DFT results

r²SCAN run on Sc2Al (P63/mmc, no. 194) finished: rms vibrational amplitude of scandium in the c direction at 298 K = 0.096 Å, u_rms of Sc perpendicular to c at 298 K = 0.095 Å, rms vibrational amplitude of aluminum in the c direction at 298 K = 0.102 Å, u_rms of Al perpendicular to c at 298 K = 0.089 Å